According to GGA-PBEsol, Mg<sub>2</sub>PtAg [P4/mmm] has a unit cell volume of 66.22 Å³ and a number of atoms in the cell of 4.
According to r2SCAN+rVV10, K<sub>2</sub>ThSnS<sub>4</sub> [P2/m] has a unit cell volume (Z = 1) of 221.0 Å³.
At the MACE-MPA-0 (machine-learned potential) level, Hf<sub>4</sub>Mo<sub>2</sub>BN [P-3m1] shows a unit cell volume of 128.6 Å³ and a number of atoms in the cell of 8.
According to r2SCAN meta-GGA, Co2MnSn [Fm-3m] has a unit cell volume of 210.7 Å³, a number of formula units Z of 4 and a volume per atom of 13.17 Å³.
At the r2SCAN meta-GGA level, NbNi<sub>7</sub> [P-6m2] shows a unit cell volume of 89.96 Å³ and a number of formula units Z of 1.
At the r2SCAN meta-GGA level, SrCa<sub>2</sub>Au [Pnma] shows a unit cell volume of 562.9 Å³, a number of atoms in the cell of 16 and a volume per atom of 35.18 Å³.
According to r2SCAN meta-GGA, Mo<sub>3</sub>O<sub>6</sub>F<sub>2</sub> [P2/m] has a unit cell volume (11 atoms) of 150.3 Å³ and a volume per atom of 13.66 Å³.
At the r2SCAN+U level, iron(III) oxide [C2/m] shows a unit cell volume of 877.6 Å³ and a number of formula units Z of 16.
According to MACE-MPA-0 (machine-learned potential), Sn<sub>2</sub>CO<sub>6</sub> [C222] (remark: doubtful: it relaxed to a cell whose proportions differ from the given one's by over 8%) has a unit cell volume of 301.8 Å³, a number of atoms in the cell of 18 and a volume per atom of 16.76 Å³.
According to r2SCAN meta-GGA, Cs<sub>3</sub>K<sub>3</sub>Te<sub>2</sub>SSe<sub>3</sub> [R3] has a unit cell volume (hexagonal axes, Z = 3) of 1541 Å³.
According to vdW-DF-cx, kotulskite (palladium monotelluride) [P6<sub>3</sub>/mmc] has a unit cell volume of 84.99 Å³, a number of formula units Z of 2 and a volume per atom of 21.25 Å³.
At the r2SCAN meta-GGA level, Ba3IrO5 [Immm] shows a unit cell volume (18 atoms) of 300.1 Å³ and a volume per atom of 16.67 Å³.
At the r2SCAN+rVV10 level, half-Heusler MgCuSb shows a unit cell volume (12 atoms) of 234.1 Å³.
According to r2SCAN+rVV10, antimony sulfide [R-3m] has a unit cell volume (hexagonal axes) of 364.5 Å³, a number of formula units Z of 3 and a volume per atom of 24.30 Å³.
According to vdW-DF3-opt1, Mo<sub>5</sub>S<sub>2</sub>Se<sub>6</sub>Te<sub>2</sub> [P3m1] has a unit cell volume of 308.2 Å³ and a number of atoms in the cell of 15.
At the SCAN level, niobium monocarbide [P-6m2] shows a unit cell volume (Z = 1) of 23.49 Å³.